{"formula": "sodium dineptunate (Na2Np2O7)", "sg": "P2_1/c", "xc": "r²SCAN+U", "energy above the ground-state hull [meV/atom]": 5, "density ρ [g/cm^3]": 6.63}